First-principles data

Mn3CoPdNi (P4mm, tetragonal) was studied in PET-OMat-S (machine-learned potential), where its conventional cell volume equals 78.27 Å³ and its number of atoms in the cell equals 6.
Within DFT (r2SCAN), Ca5Bi (Cmmm, orthorhombic) is found to have a conventional cell volume of 432.7 Å³ and a number of formula units Z of 2.
SrBi2Ta2O9 (I4/mmm, tetragonal) was studied in DFT (r2SCAN), where its conventional cell volume equals 376.3 Å³, its number of formula units Z equals 2 and its volume per atom equals 13.44 Å³.
Within rVV10, ordered AsSeI0.25Br0.75 (Cm, monoclinic) is found to have a conventional cell volume (24 atoms) of 678.4 Å³.
ordered CdS0.625Se0.25Te0.125 (P3m1, trigonal) was studied in DFT (r2SCAN), where its conventional cell volume equals 438.7 Å³ and its number of atoms in the cell equals 16.
Within DFT (r2SCAN), CdAlSbS (R3m, rhombohedral) is found to have a conventional cell volume (hexagonal axes) of 329.0 Å³, a number of atoms in the cell of 12 and a volume per atom of 27.41 Å³.
Within PET-OMAD-S+D3(BJ) (machine-learned potential), GaAlP2 (R3m) is found to have a conventional cell volume (hexagonal axes) of 237.1 Å³ and a number of formula units Z of 3.
Co2FeAl (P4/mmm) was studied in EAM (force field), where its conventional cell volume equals 48.86 Å³ and its number of atoms in the cell equals 4.
La4Zn4SiGe3 (C2, monoclinic) was studied in DFT (r2SCAN), where its conventional cell volume equals 550.0 Å³ and its number of formula units Z equals 2.
Within r²SCAN+D4, ordered PtSe0.25S0.75 (P-4m2, tetragonal) is found to have a conventional cell volume of 153.4 Å³ and a number of atoms in the cell of 8.
CrMnSb2 (P-3m1) was studied in DFT (r2SCAN), where its conventional cell volume (Z = 1) equals 86.68 Å³.
Within PET-OMat-S (machine-learned potential), Sc3TiNi3Pd (C2/c, monoclinic) is found to have a conventional cell volume (Z = 4) of 509.3 Å³ and a volume per atom of 15.91 Å³.